According to r2SCAN with HSE06's shift, SiCN:H glass (39 at.% Si, 29 at.% C, 14 at.% N and 18 at.% H, density 1.949 g/cm³) (remark: a learned potential made the glass; this method failed a lab check: refractive index) has a refractive index at 633 nm of 2.119.